Simulation summary

Crystal & Space group & System & experimental value & Functional & Remark & Result \\
\hline
Ir3RuSr8 & Pm-3m & - & - & PET-OMat-S (machine-learned potential) & - & volume 32.1 Å3/atom \\
HoIn3 & Pm-3m & - & ordered moment = 9 μB (for Ho, 4.2 K) & LDA (VWN) & - & density of electronic states g(E) within roughly 0.2 eV on either side of the Fermi level 4.549 states/eV per atom; Fermi velocity averaged over the Fermi surface 0.789 10⁵ m/s; degree of spin polarisation around E_F -89.42 %; largest atomic spin magnetic moment 3.527 μB \\
O13Sb6(20-1) slab & Cm & - & - & r²SCAN+rVV10 & may be polar & surface energy σ 1.06 J/m² \\
yttrium oxide fluoride & Pnma & O-on-F antisite defect (O_F) & - & r²SCAN with HSE06 band edges & - & free-to-bound emission linewidth at room temperature (electron capture in charge state 0) 0.72 eV \\
Cu3Ti2Ta2O12 & C2/m & - & - & r2SCAN meta-GGA & - & effective mass of holes at 3° to the c-axis 1.9 m_0; m_h* (3° from a*) 3.4 m_0; hole eff. mass (b direction) 4.6 m_0 \\
half-Heusler AsIrTi & - & - & - & MS0 & - & CBM effective mass 0.20 m_0 \\
Cu2Ge2LaMg & P-3m1 & - & - & r2SCAN meta-GGA & - & rigidity modulus 54.5 GPa; Young's modulus 136 GPa; Poisson's coefficient ν 0.25; crystallographic density D_x 6.53 g cm⁻³; bulk modulus B 88.1 GPa; elastic anisotropy (universal index) 0.66 \\
Al2CoGa & Cmcm & - & - & DFT (PBEsol) & without LO-TO splitting & highest-frequency Γ mode without LO–TO splitting 408 cm^-1 \\
Fm-3m Pt(110) on P63/mmc AgAlO2(10-10) & - & - & - & r²SCAN+rVV10 with HSE06 band edges & this method failed a lab check: a barrier's change between two metals on one substrate & Φ_Bn 1.27 eV; Φ_Bp 1.61 eV \\
geikielite (MgTiO3) & R-3 & O vacancy & - & HSE06 hybrid DFT & further charges may be stable & trap level E_t − E_v (2+/+) 3.71 eV; trap depth E_c − E_t (2+/+) 1.60 eV; trap level E_t − E_v (+/0) 4.15 eV; trap depth E_c − E_t (+/0) 1.16 eV \\
Au4GeLa2Si3 & P-4m2 & - & - & r2SCAN meta-GGA & - & C_abs/V of a small sphere in water (400–700 nm) 14 μm²/μm³; C_abs/V of a small sphere in water (700–1350 nm) 7.0 μm²/μm³ \\
TmFeO3 & Pnma & - & - & r²SCAN+U & - & total magnetic moment μ_tot excluding 4f electrons 0.00 μB per formula unit \\
Ni2AlP & P21/c & - & - & r2SCAN meta-GGA & - & imaginary part of the interband dielectric function at 3 eV 13; imaginary part of the interband dielectric function at 5 eV 12 \\
KCdIrCl6 & P312 & - & - & r²SCAN with spin–orbit coupling & - & VB spin splitting 57 meV; conduction-band spin splitting 13 meV \\
AgGaSe3Zn & Cm & - & - & r²SCAN+rVV10 & - & average second-order on-site IFC of Ag atoms 55 N/m; average second-order on-site IFC of Zn atoms 100 N/m; average second-order on-site IFC of Ga atoms 151 N/m; average second-order on-site IFC of Se atoms 139 N/m \\
B3La & C2/c & - & - & revTPSS & - & volume 12.7 Å3/atom \\
tetragonal V5Si3(101)/tetragonal Sr3SiO5(110) junction & - & - & - & r²SCAN+rVV10 & - & shortest interatomic distance across the interface 1.83 Å; interfacial dipole shift 2.67 eV \\
dipalladium silicide & R-3m & - & Pd2Si (P-62m): formation enthalpy = -240.2 kJ/mol & r2SCAN meta-GGA & - & E_f -0.60 eV per atom \\
Ag2CuMo & I4/mmm & - & - & DFT (PBEsol) & - & volume 15.1 Å3/atom \\
CsCl4F & C2/m & - & - & r²SCAN+rVV10 & - & E_above_hull 63 meV per atom; atomization energy per atom 2.25 eV per atom; crystallographic density D_x 2.53 g cm⁻³ \\
P3RbZn4 & P4/mmm & - & - & HSE06 hybrid DFT & - & computed band-gap energy 0.99 eV \\
MoPtRuV & Pmmm & - & - & r2SCAN meta-GGA & - & 3d-projected local density of states at the Fermi level per eV per vanadium atom 1.04; 4d-projected local density of states at the Fermi level per eV per molybdenum atom 0.74; 4d-projected local density of states at the Fermi level per eV per ruthenium atom 0.60; 5d-projected local density of states at the Fermi level per eV per platinum atom 0.21 \\
Ir3Ru2Zn & P4/mmm & - & - & r2SCAN meta-GGA & metallic, and in good metals electrons carry most of the heat & B/G 1.77; v_l 5.52 km s⁻¹; shear sound velocity 3.13 km s⁻¹; Debye-averaged speed of sound 3.48 km s⁻¹; characteristic Debye temperature Θ 432 K; minimum phonon thermal conductivity 1.1 W/mK \\
AgCa2N & Cmcm & - & - & r2SCAN meta-GGA & - & stiffness matrix element C11 113 GPa; stiffness matrix element C12 29.3 GPa; stiffness matrix element C13 29.2 GPa; stiffness matrix element C22 85.0 GPa; stiffness matrix element C23 34.5 GPa; stiffness matrix element C33 115 GPa \\